Within DFT-PBEsol, Sr₂P₂O₇ [No. 12] (remark: without LO-TO splitting) is found to have a highest phonon wavenumber at q = 0 (without LO–TO splitting) of 1065 cm⁻¹.
Nb₂V₃Al [No. 166] (ε_biax = +2.4% in the (11-20) plane) was studied in PET-OMAD-S (machine-learned potential) (remark: without LO-TO splitting), where its highest phonon wavenumber at q = 0 (without LO–TO splitting) equals 410 cm⁻¹.
Within GFN1-xTB (tight binding), Be3CdTe4 [P-43m] (on the lattice of Be3ZnTe4) (remark: without LO-TO splitting) is found to have a highest phonon wavenumber at q = 0 (without LO–TO splitting) of 652 cm⁻¹.
YV₂Ga₂ [No. 139] was studied in SevenNet-0 (machine-learned potential) (remark: without LO-TO splitting), where its highest phonon wavenumber at q = 0 (without LO–TO splitting) equals 264 cm⁻¹.
Within DFT-r2SCAN, Zr₂Fe₃Si [No. 194] (remark: without LO-TO splitting) is found to have a highest phonon wavenumber at q = 0 (without LO–TO splitting) of 365 cm⁻¹.
Nb₆Cr [No. 12] was studied in DFT-r2SCAN (remark: without LO-TO splitting), where its highest phonon wavenumber at q = 0 (without LO–TO splitting) equals 231 cm⁻¹.
ScZr₃F₁₅ [No. 167] was studied in DFT-r2SCAN (remark: without LO-TO splitting), where its highest phonon wavenumber at q = 0 (without LO–TO splitting) equals 640 cm⁻¹.
MnPtGe [No. 194] was studied in DFT (LDA) (remark: without LO-TO splitting), where its highest phonon wavenumber at q = 0 (without LO–TO splitting) equals 244 cm⁻¹.